formula	symmetry	functional	volume of the conventional unit cell (24 atoms) [Å³]	volume per atom [Å³]
Zn<sub>6</sub>CaSr<sub>5</sub>	Cmmm	GGA-PBEsol	653.7	27.24